Calculated properties

When Zn substituting for Ge in MnGaGe (P4/nmm) (1 in 8) is calculated with PBEsol+DMFT, the largest local d moment surviving at long times in the paramagnet is 2.006 Bohr magnetons and the maximum equal-time d-shell moment is 2.623 Bohr magnetons.